Simulation summary

Br4Nb (space group C2/m, monoclinic) / r2SCAN+rVV10 shifted to the HSE06 gap / calculated absorption onset energy minus bandgap: 0.56 eV / direct optical absorption onset E_onset at 10 μm⁻¹: 2.76 eV / coefficient of direct absorption for 589 nm light: 0.54 per μm / theoretical maximum power conversion efficiency of a 0.5 μm thick solar cell from direct absorption: 15.2 %
Ge/In0.4375Ga0.5625As0.125P0.875 heterojunction, (110) orientation, at the in-plane lattice constant of Ge / HSE06 with spin–orbit coupling (remark: this method failed a lab check: barrier for electrons) / barrier height for electrons going from the first layer to the second layer: 0.178 eV
NaSbO3/SrGeO3 heterojunction, (001) orientation, at the in-plane lattice constant of NaSbO3 / a dielectric-dependent hybrid with spin–orbit coupling / barrier height for holes going from the first layer to the second layer: -1.012 eV / calculated bandgap of the first layer: 3.815 eV / calculated bandgap of the second layer: 2.413 eV
AgFSeSr (space group P4/nmm, tetragonal), (101) facet, Sr-terminated, with AgF beneath, from the bulk band edges / r2SCAN / conduction band minimum below the vacuum level: 1.89 eV